Calculated properties

Compound  Symmetry  System  Functional  Remark  Result
Sc₅CoRh₄  No. 123  -  DFT (r2SCAN)  -  shortest Sc–Co distance 2.73 angstrom; shortest Sc–Rh distance 2.76 angstrom
HfTi2Si3  P-1  -  PET-OMat-S (machine-learned potential)  -  modulus of rigidity (Hill average) 86.97 GPa; Hill Young's modulus E_H 218.0 GPa; total-energy difference E − E(ordered C2) -1.946 meV atom⁻¹; Poisson's ratio (Hill) 0.253; longitudinal sound velocity v_l (polycrystalline) 6.466 km s⁻¹; transverse elastic wave velocity in the polycrystal 3.716 km s⁻¹
TlAlTe₂  No. 140  -  r2SCAN+rVV10  -  electron effective mass in the ab plane 0.40 m_e; m_e* along c 0.42 m_e
Mo₃Zn  No. 223  vanadium on the Mo site, 1 of 24 replaced  DFT (r2SCAN)  -  average DOS within approximately ±0.4 eV of the Fermi level 0.711 states/eV per atom
Hg₂ZnSeTe₂  No. 156  -  r2SCANh  -  calculated E_g 0.16 eV
iridarsenite (iridium diarsenide)  No. 14  -  hybrid DFT (HSE06)  -  κ_L along a at room temperature (HSE06, BTE) 35.53 W/m-K; HSE06 phonon thermal conductivity in the b direction at room temperature from Boltzmann transport theory 38.86 W/m-K; HSE06 κ_ph(300 K) along the crystallographic c axis from the Peierls–Boltzmann equation 39.74 W/m-K; mean free path above which phonons carry half of the heat at room temperature (Boltzmann transport, HSE06) 167.9 nm; mean lattice contribution to the thermal conductivity at room temperature with all elements monoisotopic (Boltzmann equation, HSE06) 37.98 W/m-K; Γ_4ph/Γ_total of heat-carrying modes (300 K, BTE, HSE06) 2.0 %
PdCrO₂  No. 166  -  rVV10, Reuss's bound, as under hydrostatic pressure  -  B_0 157 GPa
Mg₆CoO₈  No. 225  -  r2SCAN+U  -  3d orbital population per Co atom (occupied states) 6.9; centre of gravity of the occupied Co 3d states with respect to the top of the valence band -3.03 eV; 2p orbital population per O atom (occupied states) 5.4; centre of gravity of the occupied O 2p states with respect to the top of the valence band -1.99 eV
KGeSb  R3m  -  r2SCAN+rVV10  -  in-plane (ab) hole effective mass 1.4 m_e; hole eff. mass (c direction) 0.14 m_e
HfNF  No. 11  -  r2SCAN+rVV10  -  magnetic moment per atom 0.00 μB per atom
Nb₄FeRu₅  No. 12  -  DFT (r2SCAN)  -  magnetic moment per atom 0.19 μB per atom
Li3LaAs2  Pmn21  -  DFT (r2SCAN)  -  calculated E_g 1.37 eV
wurtzite aluminium nitride  No. 186  P on the N site (PN)  r2SCAN with HSE06 band edges  -  PL band width W(300 K) for electron capture by the +1 state 0.57 eV
ZrSn₂O₆  No. 162  -  DFT (r2SCAN)  -  B_0 202 GPa
MnCoRuSn  No. 216  -  DFT (r2SCAN)  -  logarithmic volume derivative of the magnetic moment 0.71; K 167 GPa
TaMnIrAl  No. 216  +1.5% axial strain in the [111] direction  DFT (PBEsol)  -  lowest optical phonon frequency at Γ (imaginary shown as negative) 165.5 cm^-1
amorphous Nb2O5  -  interstitial Li, mean over sites  hybrid DFT (HSE06)  this method missed its lab check; a learned potential made the glass; only 1 of 6 sites gave a value  E_vert(0→+1) referenced to the valence band maximum 3.34 eV; E_CBM − ε_vert(0→+1) 1.00 eV
Ca₂CuFeO₃S  No. 129  -  DFT (r2SCAN)  -  magnetic moment per atom 0.00 μB per atom
CaMg₄Sn₂  No. 136  (100) face, terminated by Ca over Mg  DFT (r2SCAN)  -  E_vac − E_F 3.32 eV
Y₂Hf₂Sn₂N  No. 139  -  DFT (r2SCAN)  -  σ_abs/V for a small spherical nanoparticle in water at λ = 400–700 nm 18 μm²/μm³; σ_abs/V for a small spherical nanoparticle in water at λ = 700–1350 nm 6.6 μm²/μm³
TiC(100)/Cu(111)  -  -  r2SCAN+rVV10  -  work of separation 2.46 J/m^2; minimum interfacial distance 2.13 angstrom; work function of TiC minus that of Cu -0.339 eV
Y6PoO12  R-3  -  r2SCAN+rVV10  -  maximum acousto-optical figure of merit n⁶p²/(ρv³) for longitudinal sound waves 0.21 10⁻¹⁵ s³/kg; largest Brillouin scattering figure of merit n⁷p²/ρv 19.1 10⁻⁹ m² s/kg; maximum stress-optic coefficient 3.67 per TPa
a-Hf₁₆.₆₇Si₁₆.₆₇O₆₆.₆₇  -  N on the O site (NO), averaged over sites  hybrid DFT (HSE06)  this method failed its lab check; a learned potential made the glass  donor level (1+/0) above E_v 1.66 eV; donor level (1+/0) below E_c 4.28 eV; acceptor level (0/1-) above E_v 2.28 eV; acceptor level (0/1-) below E_c 3.66 eV; transition level (1+/1-) above E_v 1.97 eV; transition level (1+/1-) below E_c 3.97 eV
Sr₂PtBiN  No. 123  -  r2SCAN+rVV10  -  average net Bader charge per Sr atom 1.42 e; average net Bader charge per Pt atom -0.18 e; average net Bader charge per Bi atom -1.43 e; average net Bader charge per N atom -1.23 e
Er₂ZrS₅  No. 62  -  DFT (r2SCAN)  -  shear modulus 49.6 GPa; Young's modulus (Y) 126 GPa; Poisson ratio (ν) 0.27; ρ_calc 6.09 g/cm3; K 92.9 GPa; universal anisotropy 0.10
caesium tetrachloroaurate  No. 15  (001) face, terminated by a half-occupied layer of Cs over Cl  r2SCAN+rVV10  -  Cs surface-atom displacement along the outward normal, referenced to the slab center -0.37 angstrom
CsVAs₂S₇  No. 5  -  PBEsol+DMFT  -  maximum dynamically screened moment of a d shell in the paramagnetic state 1.941 μ_B; max. d-shell μ_inst 2.332 μ_B
Y₇C₂NI₁₂  No. 2  -  r2SCAN+rVV10  -  a-axis hole effective mass 4.4 m_e; m_h* (29° from b) 18 m_e; hole effective mass at 17° from the c* axis 21 m_e
ZnTa2O6  P42/mnm  temperature: 300  hybrid DFT (HSE06)  -  HSE06 κ_ph(300 K) along the crystallographic c axis from the Peierls–Boltzmann equation 3.79 W/m-K
Sr2CaIr  Pnma  (010) surface, 4.8 Å film  DFT (r2SCAN)  -  mean nearest-neighbour distance 2.957 angstrom; vertical distance between the film's topmost and bottommost nuclei 3.538 angstrom; shortest interatomic distance d_min 2.906 angstrom
Zn2CdHgTe4  I-42m  -  SevenNet-0+D3(BJ) (machine-learned potential)  -  elastic stiffness constant C44 16.15 GPa; highest zone-center phonon frequency of the computed cell 168.0 cm^-1; Poisson's ratio (Hill) 0.388; longitudinal sound velocity v_l (polycrystalline) 3.088 km s⁻¹; transverse elastic wave velocity in the polycrystal 1.321 km s⁻¹; Debye temperature from elastic constants 141.0 K
PrPdZn  No. 189  (101̄0) face, terminated by PrPdZn over Zn  DFT (r2SCAN)  -  E_vac − E_F 3.03 eV